Calculated properties

## barium titanium oxide (Ba2Ti13O22) [Cc, monoclinic]
r2SCAN+U results
unit cell volume: 1712 Å³
number of formula units Z: 4

## Zr3V2MnGe3 [Pmmn]
DFT-r2SCAN results
unit cell volume: 309.2 Å³
number of formula units Z: 2

## sodium cerium neptunium telluride (Na4CeNp3Te8) [R-3m, rhombohedral]
r2SCAN+rVV10 results
unit cell volume (hexagonal axes): 1578 Å³
number of formula units Z: 3
volume per atom: 32.87 Å³

## NiWSb2 [P63/mmc]
r2SCAN+rVV10 results
unit cell volume (8 atoms): 148.2 Å³

## sodium scandium bismuth antimonide (NaScBi2Sb2) [Pm, monoclinic]
PET-OMat-S (machine-learned potential) results
unit cell volume (6 atoms): 173.5 Å³

## zirconium iron silicide (ZrFe6Si6) [P6/mmm, hexagonal]
DFT-PBE results
remark: not the ground state
unit cell volume (Z = 1): 161.8 Å³

## CdSn4S2Te3 [I4mm, tetragonal]
DFT-r2SCAN results
unit cell volume (Z = 2): 580.8 Å³

## rock-salt hafnium carbide
DFT (LDA) results
unit cell volume (8 atoms): 95.88 Å³
volume per atom: 11.98 Å³

## Sc-Ir-Cd compound Sc3Ir2Cd3 [P-62m, hexagonal]
DFT (LDA) results
unit cell volume (8 atoms): 145.7 Å³

## BaTi2O4 [Immm]
r2SCAN+U results
unit cell volume (Z = 2): 183.1 Å³
volume per atom: 13.08 Å³

## B3P2Sb [P-4m2]
DFT (LDA) results
unit cell volume (12 atoms): 158.7 Å³

## Mn-Ni compound MnNi2 [Fd-3m, cubic]
PET-OMat-S (machine-learned potential) results
remark: not the ground state
unit cell volume: 292.6 Å³
number of atoms in the cell: 24

## Rb2InBiBrCl5 [P1]
DFT-PBEsol results
unit cell volume (Z = 1): 348.5 Å³
volume per atom: 34.85 Å³

## SrMgTiO4 [I-4]
r2SCANh results
unit cell volume: 209.7 Å³
number of atoms in the cell: 14

## gallium aluminum phosphide (GaAlP2) [P3m1, trigonal]
MACE-MPA-0+D3(BJ) (machine-learned potential) results
unit cell volume: 81.39 Å³
number of formula units Z: 1

## GaPTe3Se [P1]
DFT-PBEsol results
unit cell volume (Z = 1): 176.5 Å³

## Ba3SrZn3H14 [P31m]
SevenNet-l3i5 (machine-learned potential) results
unit cell volume: 284.6 Å³
number of atoms in the cell: 21

## tantalum vanadium boride (TaV3B4) [Cm, monoclinic]
DFT-r2SCAN results
unit cell volume: 154.1 Å³
number of atoms in the cell: 16

## NaLi2Sc6Nb3N12 [Fmm2, orthorhombic]
r2SCAN+D3(BJ) results
unit cell volume (96 atoms): 1052 Å³
volume per atom: 10.96 Å³

## CaMgAl4 [P63mc]
DFT-r2SCAN results
unit cell volume: 238.2 Å³
number of atoms in the cell: 12

## 2H-silicon carbide [P6_3mc, hexagonal]
PET-MAD-S 1.6+D3(BJ) (machine-learned potential) results
unit cell volume: 41.05 Å³
number of atoms in the cell: 4

## tungsten (W) [Fd-3m, cubic]
GFN1-xTB (tight binding) results
unit cell volume: 442.5 Å³
number of atoms in the cell: 24

## cubic distrontium silicide
DFT-r2SCAN results
unit cell volume (Z = 4): 444.0 Å³

## CsCl-type TiOs
DFT-PBEsol results
unit cell volume: 28.70 Å³
number of atoms in the cell: 2
volume per atom: 14.35 Å³